First-principles data

Within DFT-r2SCAN, rhodium(VI) oxide (space group R3̄c, #167) is found to have a total spin moment of 0.00 μB per formula unit.